Computed values

According to r2SCAN, PdAg2Ga6 (P-3m1) has a unit cell volume of 167.7 Å³ and a number of atoms in the cell of 9.
At the B3LYP level, xenotime YPO4 (I4_1/amd) shows a unit cell volume of 293.0 Å³, a number of formula units Z of 4 and a volume per atom of 12.21 Å³.
According to r2SCAN, CuMgO2 (Cmmm) has a unit cell volume of 166.6 Å³ and a number of atoms in the cell of 16.
According to PBEsol, CoRuNb (P6_3/mmc) has a unit cell volume (6 atoms) of 80.33 Å³.
At the Stillinger-Weber (force field) level, Zn4SSe3 (Pc) shows a unit cell volume (16 atoms) of 353.3 Å³ and a volume per atom of 22.08 Å³.
At the PET-OMat-S (machine-learned potential) level, CuCaCl4 (I4/mcm) shows a unit cell volume of 559.6 Å³ and a number of formula units Z of 4.
According to revTPSS, Sc3GeN2 (P6_3/mmc) has a unit cell volume of 167.2 Å³, a number of formula units Z of 2 and a volume per atom of 13.93 Å³.
According to r2SCAN, ZrSc (P-6m2) has a unit cell volume (Z = 1) of 47.92 Å³ and a volume per atom of 23.96 Å³.
At the SevenNet-0 (machine-learned potential) level, Al2Y3N5 (Immm) shows a unit cell volume of 251.1 Å³ and a number of formula units Z of 2.
At the PET-OMat-S (machine-learned potential) level, AlCuY2 (Fm-3m) shows a unit cell volume of 363.6 Å³ and a number of atoms in the cell of 16.
According to r2SCAN, ZrHf4N5 (I4/m) has a unit cell volume (20 atoms) of 233.6 Å³.
According to PET-OMat-S (machine-learned potential), ZnHg2Te3 (Imm2) has a unit cell volume of 411.4 Å³ and a number of formula units Z of 2.
At the PBE level, CrCs2Cl4 (I4_1md) shows a unit cell volume (Z = 4) of 982.2 Å³.
According to PBEsol, ZnAg2GeTe4 (I-42m) has a unit cell volume of 475.6 Å³, a number of atoms in the cell of 16 and a volume per atom of 29.73 Å³.
At the PBEsol level, rutile WO2 shows a unit cell volume of 66.01 Å³, a number of atoms in the cell of 6 and a volume per atom of 11.00 Å³.
At the LDA level, V2TiRuO8 (Imm2) shows a unit cell volume (Z = 2) of 233.3 Å³.
According to PBEsol+D3, Ga2AlIn3N6 (Cm) has a unit cell volume of 317.7 Å³ and a number of atoms in the cell of 24.
According to r2SCAN, Al2GaP3 (Imm2) has a unit cell volume (Z = 2) of 245.8 Å³.
According to PET-OMAD-S (machine-learned potential), In2PCl (R-3m) has a unit cell volume (hexagonal axes) of 286.3 Å³, a number of atoms in the cell of 12 and a volume per atom of 23.86 Å³.
At the r2SCAN level, Ga3Nb2Ge (C2/m) shows a unit cell volume of 408.7 Å³ and a number of formula units Z of 4.
According to HSE06, Pd7Nb (Fmmm) has a unit cell volume of 482.2 Å³, a number of formula units Z of 4 and a volume per atom of 15.07 Å³.
At the r2SCAN level, ZnCo2Y2 (Immm) shows a unit cell volume of 186.2 Å³, a number of atoms in the cell of 10 and a volume per atom of 18.62 Å³.
At the r²SCAN+rVV10 level, In4Hg2O2SeS4Cl2 (P1) shows a unit cell volume (30 atoms) of 717.0 Å³.
According to r²SCAN+D3(BJ)-ATM, Hf2GeTiO8 (Cmm2) has a unit cell volume (24 atoms) of 267.3 Å³.
At the PBEsol level, Pt2Co3Gd (P6/mmm) shows a unit cell volume of 91.74 Å³, a number of atoms in the cell of 6 and a volume per atom of 15.29 Å³.
At the PBEsol level, Zr2PbBaO6 (P4/mmm) shows a unit cell volume of 144.3 Å³ and a number of atoms in the cell of 10.
According to r2SCAN, ZnBaO2 (Pnma) has a unit cell volume (Z = 4) of 253.6 Å³.
According to PBE, CrMnAs (P4/nmm) has a unit cell volume (Z = 2) of 83.10 Å³.
At the GFN1-xTB (tight binding) level, MoWS4 (P-6m2) (remark: doubtful: it relaxed to a cell whose proportions differ from the given one's by over 8%) shows a unit cell volume (6 atoms) of 103.8 Å³ and a volume per atom of 17.30 Å³.
According to SevenNet-0 (machine-learned potential), orthorhombic LaGaO3 (Pnma) has a unit cell volume of 244.8 Å³ and a number of formula units Z of 4.
According to HSE06, Ga2Al5P7 (R3m) has a unit cell volume (hexagonal axes) of 857.7 Å³ and a number of formula units Z of 3.
According to PET-MAD-S 1.6+D3(BJ) (machine-learned potential), CaAg2H2Cl2 (P4/mmm) has a unit cell volume of 146.8 Å³ and a number of atoms in the cell of 7.